Calculated properties

Formula & Symmetry & System & Method & Remark & Enthalpy of formation [eV per atom] & measured \\
\hline
Cs4TiO4 & C2/m & - & DFT (LDA) & doubtful: it includes the strain energy of another functional's geometry & -2.10 & - \\
tetragonal Al2La3 & P4/mbm, #127 & - & DFT-r2SCAN & - & -0.31 & - \\
hexagonal Au2MnZr6 & P-62m, #189 & - & DFT-r2SCAN & - & -0.26 & - \\
trigonal TiSi3NbC5 & P3m1, #156 & - & DFT (LDA) & doubtful: it includes the strain energy of another functional's geometry & -0.06 & - \\
tetragonal AgBS2O8 & P4/ncc, #130 & - & DFT-r2SCAN & - & -1.45 & - \\
Cu6AlSi & P4/mmm & - & DFT-r2SCAN & - & -0.12 & - \\
Fr2NaHoBr6 & Fm-3m & - & r2SCAN+rVV10 & - & -2.09 & - \\
tetragonal Al4Nb2Tb & I4/mmm, #139 & - & DFT-r2SCAN & - & -0.48 & - \\
triclinic C14H6Dy2K2O18 & P-1, #2 & - & r2SCAN+rVV10 & - & -1.41 & - \\
rhombohedral TlHg6Cs3 & R-3m, #166 & - & DFT-r2SCAN & - & -0.23 & - \\
Mg2LaYSc2Pt4 & C222 & - & DFT-r2SCAN & - & -1.05 & - \\
orthorhombic TaRuAgO5 & Pbam, #55 & - & DFT-r2SCAN & - & -1.71 & - \\
uzonite (As4S5) & - & - & PBEsol+D3 & doubtful: it includes the strain energy of another functional's geometry & -0.14 & - \\
tetragonal In5P2As2Sb & I-4m2, #119 & - & DFT (LDA) & doubtful: it includes the strain energy of another functional's geometry & -0.15 & - \\
V0.5Nb0.5B2 & P6/mmm & random alloy & DFT-r2SCAN & - & -0.73 & - \\
Ba2GaGeN & P21/m & - & DFT-r2SCAN & - & -0.66 & - \\
Bi2Sn2Se5 & P-3m1 & - & r2SCAN+rVV10 & - & -0.44 & - \\
tetragonal AlGa6InN8 & P-42m, #111 & - & DFT-PBEsol & - & -0.60 & - \\
orthorhombic MnAsSe & Pmn21, #31 & - & DFT-r2SCAN & - & -0.46 & - \\
triclinic C2H2AgN3 & P-1, #2 & - & r2SCAN+rVV10 & - & 0.12 & - \\
Li3PS4 & I-43m & - & PET-MAD-S 1.6+D3(BJ) (machine-learned potential) & - & -1.11 & - \\
rhombohedral Al4AuPd3Ca4Ge4 & R3m, #160 & - & r2SCAN-L & doubtful: it includes the strain energy of another functional's geometry & -0.58 & - \\
ZnGdPtGe2 & I-4m2 & - & DFT-r2SCAN & - & -0.72 & - \\
orthorhombic Pb3Ge5 & Amm2, #38 & - & TPSS & doubtful: it includes the strain energy of another functional's geometry & 0.29 & - \\
monoclinic Na3SiTe3 & C2/m, #12 & - & DFT-PBEsol & - & -0.64 & - \\
orthorhombic PbAu3Rb2 & Pmma, #51 & - & DFT-r2SCAN & - & -0.35 & - \\
trigonal Tc2MnKO8 & P-3m1, #164 & - & DFT-r2SCAN & - & -1.73 & - \\
tetragonal B7N5P2 & I-4m2, #119 & - & MACE-MPA-0 (machine-learned potential) & doubtful: it relaxed to a cell whose proportions differ from the given one's by over 8% & -0.66 & - \\
orthorhombic AgF & Cmcm, #63 & - & rev-vdW-DF2 & - & -0.98 & AgF (Fm-3m): formation enthalpy -204.6 kJ/mol, or -1.06 eV/atom (298 K) \\
monoclinic Cr4SeS5 & C2, #5 & - & r2SCAN+rVV10 & - & -1.01 & - \\
cubic Ga2Pd6B & Fm-3m, #225 & - & DFT-PBEsol & - & -0.48 & - \\
Co(H2SeO3)2Cl2·2H2O & P21/c & - & r2SCAN+U+rVV10 & - & -1.02 & - \\